Simulation summary

compound, symmetry, method, calculated band gap in one spin channel [eV]
K2CoI5, I4mm, HSE06, 2.64
AgPtO3, Fd-3m, HSE06, 3.60
Rb4AgPu3S8, R-3m, HSE06, 3.23
IrSi64, P-43m, HSE06, 0.58
tetrahedrite Cu12Sb4S13, -, HSE06, 2.28
Sr4MgTi3O12, Im-3m, HSE06, 4.60
Cs2LaCu3F12, R-3m, HSE06, 7.41
Mn3AsO8, P63mc, HSE06, 4.62
LiUAsO, P4/nmm, HSE06, 1.12
LiNi3Cl8, C2/m, HSE06, 2.75
NiPtTaO6, P42nm, HSE06, 2.95
Cs3RbMn2Cl9, P-3m1, HSE06, 5.39
Cr7Te8, C2/m, HSE06, 1.41
Tl2AgMnBr6, C2/m, HSE06, 4.12
Ba3InSn2O9, P-3m1, HSE06, 3.36
BaSrRhO3, C2/m, HSE06, 2.73
NiOCl, Pmmn, HSE06, 3.56
UNSe, P4/nmm, HSE06, 0.59
Cs2InW3O12, R-3m, HSE06, 4.04